- cubic Cd1 Cl3 Fr1 (space group Pm-3m): SG4 bulk modulus 34 GPa
- monoclinic Cr2 Mg2 S5 (space group C2/m): r2SCAN+rVV10 (remark: the magnetic order is undecided) net moment 0.58 μB/atom